Calculated properties

compound  space group  system  theory  remark  result
Te$_{3}$SeO$_{8}$(001)/hexagonal MoTe$_{2}$(0001)  -  -  r²SCAN+rVV10  -  ideal work of separation 0.239 J/m2; minimum distance across the interface d$_{min}$ 3.26 Å; interfacial dipole energy -0.0965 eV
BaSi2  P4332  -1% biaxial strain in the (111) plane  DFT-PBEsol  -  lowest Γ-point phonon frequency excluding acoustic modes (imaginary reported as negative) 54.99 cm^-1
amorphous tantalum germanium titanium oxide (Ge/(Ta+Ge+Ti) = 0.17, Ti/(Ta+Ge+Ti) = 0.09)  -  -  r²SCAN+rVV10  a learned potential made the glass  harmonic c$_{V}$ at 100 K 0.141 J g⁻¹ K⁻¹; harmonic c$_{V}$ at 150 K 0.207 J g⁻¹ K⁻¹; harmonic c$_{V}$ at 200 K 0.257 J g⁻¹ K⁻¹; harmonic c$_{V}$ at 250 K 0.296 J g⁻¹ K⁻¹; harmonic c$_{V}$ at room temperature 0.326 J g⁻¹ K⁻¹; harmonic c$_{V}$ at 400 K 0.366 J g⁻¹ K⁻¹
BaInP  Pnma  -  DFT-HSE06  -  calculated band-gap energy 0.00 eV
CaVF$_{6}$  P$\bar{1}$  -  r²SCAN+U  -  average volume per atom 15.0 Å^3/atom
AcNbVO$_{6}$  C2  -  r²SCAN+U  -  heat of formation -3.15 eV/atom
AgGaP2Se6  P-31c  +0.5% biaxial strain in the (0001) plane  rev-vdW-DF2  -  strain energy 0.370 meV/atom; ⟨σ$_{∥}$⟩ (tension positive) 0.569 GPa
BaAg$_{2}$O$_{2}$  I4$_{1}$/amd  oxygen-site carbon, in equilibrium with the phases into which the crystal would decompose  r²SCAN with HSE06 band edges  -  energy of formation for net charge +3 with the electron chemical potential at the VBM 6.89 eV; energy of formation for net charge +2 with the electron chemical potential at the VBM 7.63 eV; energy of formation for net charge +1 with the electron chemical potential at the VBM 8.73 eV; energy of formation for net charge 0 with the electron chemical potential at the VBM 10.26 eV; energy of formation for net charge -1 with the electron chemical potential at the VBM 12.53 eV; energy of formation for net charge -2 with the electron chemical potential at the VBM 15.23 eV
Sr$_{2}$Ca$_{3}$Pd$_{2}$  C2/m  -  DFT-r2SCAN  metallic, and in good metals electrons carry most of the heat  K/G 2.01; longitudinal sound velocity v$_{L}$ 3.37 km s⁻¹; shear-wave speed c$_{s}$ 1.84 km s⁻¹; average sound velocity 2.05 km s⁻¹; Debye temperature T$_{D}$ 191 K; κ$_{min}$ 0.38 W m⁻¹ K⁻¹
PbPa$_{2}$O$_{7}$  R$\bar{3}$m  -  r²SCAN shifted to the HSE06 gap  -  refractive index in the long-wavelength limit 2.48; clamped-ion dielectric permittivity ε(∞) 6.14; n(589 nm) 2.77; birefringence Δn at long wavelengths 0.014; birefringence at 589 nm 0.124; threshold energy for direct absorption of 1 per micrometer 2.47 eV
white phosphorus  P$\bar{1}$  at 1.5 GPa  r²SCAN+D3(BJ)  -  longest P–X distance (X = first-shell neighbor) 2.194 Å; volume change -10.37 %
Y$_{4}$GaSbN  Cmcm  -  DFT-r2SCAN  -  unscreened plasma frequency 1.91 eV; root-mean-square Fermi velocity 2.43 ×10⁵ m/s; figure of merit ρ$_{0λ}$ 35.3 ×10⁻¹⁶ Ω m²; lowest Drude plasma frequency 1.73 eV; max. plasma freq. 2.05 eV; electrical resistivity times electron mean free path (ρ·λ) for transport along the best axis 30.1 ×10⁻¹⁶ Ω m²